Task: estimate the DFT (r2SCAN) result for MgPtAu in Cm, monoclinic (remark: metallic, and in good metals electrons carry most of the heat).
Answer: bulk over shear modulus 2.58, longitudinal sound speed 3.98 km/s, transverse sound speed 2.01 km/s, mean sound speed 2.25 km/s, Debye temperature 265 K and minimum lattice thermal conductivity 0.69 W/(m K)